{"compound": "LaPd3Ni2", "space_group": "P6/mmm, #191", "method": "DFT (PBEsol)", "cell volume [Å³]": 97.64, "number of atoms in the cell": 6}